Calculated properties

A (001)-oriented surface of Gd2S3-type yttrium oxide in Pnma (19.2 Å thick film) was studied in HSE06, where its avg. NN distance rNN equals 2.212 angstrom, its geometric slab thickness excluding atomic radii equals 18.03 angstrom and its shortest interatomic contact equals 2.070 angstrom.
Pb4Zn2Se3Te3 in Cm (on the lattice of Pb4Cd2Se3Te3) was studied in PBEsol, where its avg. NN distance rNN equals 2.763 angstrom and its average distance from the Zn site to its 6 nearest neighbors equals 2.956 angstrom.
PdAl2 in Fm-3m ([110]–[001] shear strain: +6.75%) was studied in r2SCAN, where its avg. NN distance rNN equals 2.525 angstrom, its minimum first-shell distance around Pd equals 2.525 angstrom and its longest center-to-vertex distance in the Pd coordination polyhedron equals 2.592 angstrom.
Within HSE06, 2H-barium nickelate (+2% (11-20) biaxial strain, out-of-plane dimension fixed) is found to have an avg. NN distance rNN of 2.062 angstrom, a minimum first-shell distance around Ni of 1.870 angstrom and a longest center-to-vertex distance in the Ni coordination polyhedron of 1.870 angstrom.
Within r2SCAN, a (110)-oriented surface of V8Au in I4/mmm (18.8 Å thick film) is found to have an avg. NN distance rNN of 2.539 angstrom, a geometric slab thickness excluding atomic radii of 17.00 angstrom and a shortest interatomic contact of 2.443 angstrom.
HfZr2Pt3Sn3 in Amm2 (with the lattice vectors of HfZr2Pt3Zn3) was studied in r2SCAN, where its avg. NN distance rNN equals 2.669 angstrom and its average distance from the Sn site to its 4 nearest neighbors equals 2.628 angstrom.
ScAg2Ga in P4/mmm (with the lattice vectors of ScPd2Ga) was studied in r2SCAN, where its avg. NN distance rNN equals 2.755 angstrom and its average distance from the Ag site to its 14 nearest neighbors equals 2.947 angstrom.
A (110)-oriented surface of Zr5Se4 in I4/m (7.3 Å thick film) was studied in r2SCAN, where its avg. NN distance rNN equals 2.750 angstrom, its geometric slab thickness excluding atomic radii equals 4.832 angstrom and its shortest interatomic contact equals 2.732 angstrom.
Within r2SCAN, lithium oxide in Fm-3m (+2.4% (110) biaxial strain, out-of-plane dimension fixed) is found to have an avg. NN distance rNN of 1.996 angstrom, a minimum first-shell distance around Li of 1.996 angstrom and a longest center-to-vertex distance in the Li coordination polyhedron of 2.028 angstrom.
Within r2SCAN, pyrite-type PbO2 in Pa-3 (+1.5% shear strain between [110] and [001]) is found to have an avg. NN distance rNN of 2.184 angstrom, a minimum first-shell distance around O of 2.178 angstrom and a longest center-to-vertex distance in the O coordination polyhedron of 2.205 angstrom.
Within r2SCAN, a (0001)-oriented surface of Co3Ga2Al2 in R-3m (12.8 Å thick film) is found to have an avg. NN distance rNN of 2.415 angstrom, a geometric slab thickness excluding atomic radii of 11.25 angstrom and a shortest interatomic contact of 2.393 angstrom.
Within PBEsol, CoNiAg in P3m1 (with the lattice vectors of CoNiCu) is found to have an avg. NN distance rNN of 2.358 angstrom and an average distance from the Ag site to its 12 nearest neighbors of 2.517 angstrom.